Crystal	Symmetry	Functional	abs. cross section per particle volume (small sphere in water, 400–700 nm) [μm²/μm³]	abs. cross section per particle volume (small sphere in water, 700–1350 nm) [μm²/μm³]
Pd2Pt2Cu3	C2/m	r2SCAN	17	3.3
Pd$_{6}$Au$_{5}$Sb	Immm	r2SCAN	21	4.5
Ta2Be3Al	P63/mmc	r2SCAN	13	5.1
Fe$_{2}$Rh$_{3}$Pt$_{2}$	Cmmm	r2SCAN	9.2	2.3
Bi$_{2}$ZrF$_{11}$	Ibam	r2SCAN	3.7	15
SrPtSb	I4$_{1}$md	r2SCAN+rVV10	21	11
discandium carbide	P$\bar{3}$m1	r2SCAN	17	8.7
SrMgPt$_{2}$In	I$\bar{4}$m2	r2SCAN	23	7.8
Sc$_{3}$IrZn$_{2}$	Cmmm	r2SCAN	18	6.7
Mg$_{5}$Au$_{4}$Bi	P4/mmm	r2SCAN	10	1.7
Ba$_{2}$RhPtGa$_{6}$	R$\bar{3}$m	r2SCAN	15	4.6
RuRh6Pt5	Immm	r2SCAN	7.3	1.5
RbLiSnSb$_{2}$	I$\bar{4}$m2	r2SCAN+rVV10	6.1	2.2
Mg$_{6}$ZnGa$_{5}$	Cmmm	r2SCAN	8.5	1.9
NbWMo$_{6}$	P4/mmm	r2SCAN	9.7	4.0
Ta$_{6}$Nb$_{5}$Au	Immm	r2SCAN	14	3.2
La$_{2}$Cu$_{3}$AgGa$_{4}$	P$\bar{4}$m2	r2SCAN	24	5.3
LaMgZn$_{2}$	P6$_{3}$/mmc	r2SCAN	16	3.8
Y$_{8}$Se$_{3}$S$_{4}$	C2/m	r2SCAN	44	5.8
La$_{6}$RuIr$_{2}$Cl$_{3}$	C2/m	r2SCAN+rVV10	12	8.3
Ca3LaB24	Cmmm	r2SCAN	4.4	12
CaMg$_{5}$Pt$_{2}$	Immm	r2SCAN	27	4.0
Pd6Au5Ge	Immm	r2SCAN	21	4.5
Ca2Ni4SnSb3	P-4m2	r2SCAN	23	8.1
ZrMo$_{3}$B$_{2}$C$_{2}$	Amm2	r2SCAN	13	4.6
Sc$_{3}$Rh$_{4}$P$_{4}$	Immm	r2SCAN	11	5.5
BaMg$_{4}$AgZn$_{2}$	R$\bar{3}$m	r2SCAN	15	4.1
Y$_{8}$PSe$_{3}$S$_{4}$	R$\bar{3}$m	r2SCAN	43	7.9
YNi$_{4}$Sn$_{6}$	I$\bar{4}$2m	r2SCAN	13	6.4
Mg2Pt9Cu	P4/mmm	r2SCAN	15	3.0
LiTeI4	Cccm	r2SCAN+rVV10	42	8.3
Ca3ScHf2P6	C2/m	r2SCAN	19	5.9